First-principles data

With AMSET (on r²SCAN's bands), we obtain for sillenite Bi12SiO20 (wavelength: 248, thickness: 2000, diameter: 50, bias: 3, gap: HSE06, bands: semilocal) a μ_n (photodiode) of 12.3 cm2/V·s and a hole drift mobility in the photodiode of 5.2 cm2/V·s.